CrO3 (Ama2); r2SCAN+rVV10; net magnetic moment 0.00 μB/formula unit
CoNi4Be5 (R-3m); r2SCAN; net moment per formula unit 0.00 μB
Sc3Se2S2 (C2/m); PBEsol; total spin moment 0.00 μB/formula unit
In5C3 (P-3); r2SCAN; magnetic moment per formula unit 0.00 μB
ZnMg31O32 (Pm-3m); r2SCAN; total spin moment 0.00 μB/formula unit
Cr2Ti4CN (P-3m1); optB88-vdW (remark: another spin order may be lower); magnetic moment 4.19 μB per formula unit
InRh2Th2 (P4/mbm); r2SCAN; total magnetic moment 0.00 μB per formula unit
PbBr4 (C2/m); r2SCAN; magnetic moment per formula unit 0.00 μB
RbSbV2O6 (I-42m); LDA (remark: another spin order may be lower); magnetic moment per formula unit 0.51 μB
ZrFe5 (F-43m); r2SCAN; net magnetic moment per f.u. 11.72 Bohr magnetons
MoTiN2 (P-3m1); r2SCAN; total magnetic moment 0.44 μB/formula unit
EuCr2B6 (Immm); r2SCAN; magnetic moment 0.00 μB/formula unit
TiZnCuO4 (Imma); r2SCAN+U; magnetic moment 0.00 μB per formula unit
Ba12La8Ti8Nb7SbO60 (P3m1); r2SCAN; magnetic moment 0.00 μB/formula unit
Rb2VO6As (C2); r2SCAN; net magnetic moment 0.00 μB per formula unit
FeCs2GeTe4 (I-42m); HSE06 (remark: another spin order may be lower); total magnetic moment per formula unit 4.0 μB
InZnCd4Cu2S8 (P-42m); r2SCAN; net magnetic moment per f.u. 0.00 Bohr magnetons
HfZrRuCo (F-43m); HSE06 (remark: another spin order may be lower); net magnetic moment 1.11 μB per formula unit
Pd5MgSe (P4/mmm); r2SCAN; total magnetization 0.00 μB per formula unit
LuAuO2 (R-3m); r2SCANh; magnetic moment 0.00 μB/formula unit
Li2Na2B2O5 (Cmcm); r2SCAN; net magnetic moment 0.00 μB per formula unit
Zr3SiB5 (P-62m); r2SCAN; net moment 0.00 μB/formula unit
Bi2Y5O6F9 (C2); r2SCAN; magnetic moment per formula unit 0.00 μB
PtZrSc (P4/nmm); r2SCAN; net magnetic moment per f.u. 0.00 Bohr magnetons
Co4MnY (F-43m); PBEsol; total magnetic moment 9.37 μB per formula unit
PdMn22B6 (Fm-3m); r2SCAN; net magnetic moment 0.00 μB per formula unit
Ti2MnMgO6 (R3); r2SCAN+U; magnetic moment per formula unit 0.00 μB
HgAg2SiTe4 (I-4); HSEsol; net moment per formula unit 0.00 μB
RbLi2Mn2SiAs (P4/nmm); r2SCAN; total magnetization 0.00 μB per formula unit
wolframite TaInO4; r2SCAN+U; magnetic moment per formula unit 0.00 μB
Th(PO4)F (Pnma); r2SCAN; total magnetic moment 0.00 μB/formula unit
FeB (Pccn); r2SCAN; magnetic moment 1.91 μB/formula unit